{"formula": "MgSc4Y", "sg": "P4/mmm, no. 123", "xc": "r2SCAN", "slope of ln(magnetic moment) vs. ln(volume)": 0.31}
{"formula": "CaCePt4", "sg": "F-43m, no. 216", "xc": "r2SCAN", "cell volume per atom [Å³/atom]": 19.1}
{"formula": "CGeSn", "sg": "I41md, no. 109", "xc": "HSE06", "remark": "doubtful: it relaxed to a cell whose proportions differ from the given one's by over 8%", "formation energy [eV per atom]": 0.85}
{"formula": "LaLuO3", "sg": "R-3", "case": "electrons", "xc": "r2SCAN + SOC", "thermoelectric power (TEP) at 900 K with doping of 1e+18 per cubic centimetre [μV/K]": -693, "thermoelectric power (TEP) at 900 K with doping of 1e+19 per cubic centimetre [μV/K]": -495, "thermoelectric power (TEP) at 900 K with doping of 1e+20 per cubic centimetre [μV/K]": -306, "thermoelectric power (TEP) at 900 K with doping of 1e+21 per cubic centimetre [μV/K]": -154}
{"formula": "Li2PdO2", "sg": "Immm", "case": "Li vacancy", "xc": "r2SCAN with HSE06 band edges", "remark": "further charges may be stable", "unpaired electron count at charge 0": 1, "unpaired electron count at charge -1": 0.00}
{"formula": "Rb2Pt3S4", "sg": "Fmmm", "xc": "r2SCAN + SOC", "900 K conductivity-to-relaxation-time ratio (undoped) [×10¹⁸ per Ω m s]": 0.00063}
{"formula": "C10H17N3O5S", "sg": "P21, no. 4", "xc": "r2SCAN+rVV10", "mean atoms-in-molecules (AIM) basin volume for C [Å^3]": 8.7, "mean atoms-in-molecules (AIM) basin volume for H [Å^3]": 4.1, "mean atoms-in-molecules (AIM) basin volume for O [Å^3]": 16.9, "mean atoms-in-molecules (AIM) basin volume for N [Å^3]": 12.3, "mean atoms-in-molecules (AIM) basin volume for S [Å^3]": 30.7}
{"formula": "TaB2(0001) [P6/mmm] on Ta2N(0001) [P-31m]", "xc": "r2SCAN+rVV10", "work of separation W_sep [J/m2]": 7.39, "shortest interatomic distance across the interface [Å]": 2.36, "work function difference (TaB2 minus Ta2N) [eV]": 1.44}
{"formula": "LiNbO3-type O3PbZn", "sg": "R3c, no. 161", "xc": "r2SCAN", "cell volume per atom [Å³/atom]": 12.2}
{"formula": "Cs3O3Sb", "sg": "P213, no. 198", "xc": "r2SCAN and r2SCAN+rVV10", "largest electro-optic tensor element r_ij [pm/V]": 0.12, "largest EO figure of merit n³r [pm/V]": 0.71, "maximum electro-optic figure of merit n³r/ε (ε along the field) [pm/V]": 0.09, "index of refraction (n)": 1.808}
{"formula": "Ge7Nb10(2-1-11) slab", "sg": "P-31m, no. 162", "xc": "r2SCAN", "surface energy [J/m2]": 1.96}
{"formula": "Suzuki phase CdCl8Na6", "case": "Li_Cd", "xc": "DD-RSH-CAM", "(+/0) CTL above the VBM [eV]": 2.10, "(+/0) CTL below the CBM [eV]": 5.99, "(0/−) CTL above the VBM [eV]": 2.18, "(0/−) CTL below the CBM [eV]": 5.92}
{"formula": "N2TiY", "sg": "R-3m, no. 166", "case": "on the lattice of YHfN2", "xc": "r2SCAN", "lowest zone-center optical phonon frequency (negative if imaginary) [cm^-1]": 120.3}
{"formula": "Ag3CsTb2Te5", "sg": "Cmcm, no. 63", "xc": "r2SCAN+rVV10", "CBM effective mass [mₑ]": 0.55}
{"formula": "BiCa2Cs2Sb", "sg": "P4mm, no. 99", "xc": "PBEsol", "elastic stiffness constant C33 [GPa]": 27.13, "elastic stiffness constant C44 [GPa]": 5.60, "Poisson's ratio (Hill)": 0.282, "v_L (polycrystal) [km s⁻¹]": 2.600, "aggregate shear-wave velocity V_S [km s⁻¹]": 1.433, "θ_D from elastic constants [K]": 136.0}
{"formula": "bixbyite In2O3", "sg": "Ia-3, no. 206", "case": "H_i-W_In associate", "xc": "HSE06", "binding energy (positive means attraction) for Fermi level at the host's own trapped hole's level [eV]": -0.89, "binding energy (positive means attraction) for Fermi energy at mid-gap [eV]": -0.89, "binding energy (positive means attraction) for Fermi energy at the conduction band edge [eV]": -0.36, "binding energy (positive means attraction) for neutral pair from neutral constituents [eV]": -0.36}